Crystal  Space group  Method  Result
NaKRbBr3  P21/m, No. 11  r2SCAN+rVV10  unit cell volume (12 atoms) 407.5 Å³
GaCoNd  Pnma, No. 62  PBE  unit cell volume 228.1 Å³; number of formula units Z 4; volume per atom 19.01 Å³
Al6Ru5  Immm, No. 71  HSE06  unit cell volume 310.8 Å³; number of atoms in the cell 22; volume per atom 14.13 Å³
CuW8Si15  P4mm, No. 99  r²SCAN  unit cell volume 322.3 Å³; number of atoms in the cell 24
Ni6PdFe5  Immm, No. 71  PBEsol  unit cell volume 267.2 Å³; number of atoms in the cell 24; volume per atom 11.13 Å³
TiZr2HfO8  Amm2, No. 38  r²SCAN  unit cell volume 262.2 Å³; number of formula units Z 2
hexagonal Ni2In  P63/mmc  r²SCAN  unit cell volume 81.60 Å³; number of formula units Z 2; volume per atom 13.60 Å³
Ga2In2NAs3  P3m1, No. 156  SevenNet-l3i5 (machine-learned potential)  unit cell volume (Z = 1) 183.8 Å³; volume per atom 22.97 Å³
AlLu4SiNO8  P21/c, No. 14  PBEsol  unit cell volume 763.6 Å³; number of atoms in the cell 60
Li2ZrY  Fm-3m, No. 225  r²SCAN  unit cell volume (16 atoms) 357.4 Å³
PbIn2  Fm-3m, No. 225  LDA  unit cell volume 370.3 Å³; number of atoms in the cell 12
BiAgCs2IBr5  I4mm, No. 107  PBEsol  unit cell volume (20 atoms) 725.2 Å³